Calculated properties

Cs4CaMg3F12 (space group R-3m)
functional: GW (G0W0@r²SCAN)
calculated least direct gap: 11.58 eV
quasiparticle weight at valence top: 0.81
quasiparticle weight at conduction bottom: 0.89
calculated band gap with spin-orbit coupling: 11.59 eV
calculated least direct gap with spin-orbit coupling: 11.59 eV

Ca3O2(SO4) (space group Cmc21)
functional: r²SCAN
field gradient Vzz (S): 1.35 ×10²¹ V/m²
field gradient's asymmetry (S): 0.13
quadrupole coupling size (S): 2.27 MHz
highest NQR line (S): 1.14 MHz

Cu2F2Na2O7P2 (space group #15)
functional: r²SCAN+U
energy of formation: -2.2 eV/atom

Cu2GeLa2Mg2Si3 (space group #5)
functional: r²SCAN
calculated band gap: 0.0 eV

Mg2HgZnTe4 (space group Pmm2)
functional: r²SCAN+rVV10
hole mass (harmonic mean over directions): 0.320 m_e

F6HfSr (space group #225)
functional: PBEsol
remark: without LO-TO splitting
top optical phonon: 620 cm-1

Ga3Ir2RhZr3 (space group #189)
functional: optB88-vdW
density of states within about 0.2 eV of the Fermi level: 0.517 states/eV per atom

Cu6S8SnW (space group #216)
functional: r²SCAN
rms displacement along one axis at 298 K (Cu): 0.119 Å
rms displacement along one axis at 298 K (Sn): 0.091 Å
rms displacement along one axis at 298 K (W): 0.084 Å
rms displacement along one axis at 298 K (S): 0.099 Å

KPb2Cl5 (space group P21/c)
functional: revTPSS
remark: it relaxed far from the starting structure
elastic constant C33: 34.6 GPa
elastic constant C44: 11.7 GPa
elastic constant C66: 13.8 GPa

L21 Au2InSc(110) slab
functional: r²SCAN
work function: 4.2 eV

Ba12InPt5 (space group #12)
functional: r²SCAN+rVV10
nearest neighbours (Ba–Pt): 3.11 Å
nearest neighbours (Ba–In): 3.41 Å

P63mc BeO (10-10)/P42/mnm RuO2 (101)
functional: r²SCAN+rVV10
remark: this method missed its lab check
static permittivity of the film along the normal: 6.70

Ba5Ga2Ge7 (space group C2/m)
functional: r²SCAN
electrons per atom (filled shells, Ba 5p): 6.0
band centre from the Fermi level (filled shells, Ba 5p): -13.98 eV
electrons per atom (filled shells, Ga 4s): 1.2
band centre from the Fermi level (filled shells, Ga 4s): -6.73 eV
electrons per atom (filled shells, Ga 4p): 2.3
band centre from the Fermi level (filled shells, Ga 4p): -3.62 eV

CsPuRhS3 (space group #11)
functional: r²SCAN+rVV10
net moment: 0.0 μB/atom

Cu2HgSeSnTe3(110) slab (space group #8)
functional: the study of adsorption in HSE06 (starting from r²SCAN+rVV10's structures)
adsorption energy of O by HSE06: 1.73 eV
adsorption energy of S by HSE06: 0.12 eV
adsorption energy of O less that of S by HSE06: 1.612 eV

Ga8RuSc2(113) slab (space group #123)
functional: RPBE
adsorption energy of whole N2 in RPBE: -0.51 eV